monoclinic HgNO₂ (P2₁/c) was studied in HSE06 with spin-orbit coupling, where its CB-edge spin splitting Δ_c from HSE06 equals 0.000 meV, its bandgap calculated using HSE06 with SOC equals 3.29 eV, its HSE06 spin-splitting energy ΔE at the VBM equals 0.000 meV, its linear spin-splitting coefficient at the valence band maximum (HSE06) equals 0.00 eV Å, its HSE06 linear spin-splitting constant α_CBM equals 0.00 eV Å and its E_g^dir − E_g (HSE06+SOC) equals 0.06 eV.